Computed values

- Y8P4S3 (C2/m): r2SCAN meta-GGA conventional cell volume (30 atoms) 698.1 Å³, volume per atom 23.27 Å³
- PtAuO2 (P2/m): SevenNet-l3i5 (machine-learned potential) conventional cell volume (Z = 2) 117.0 Å³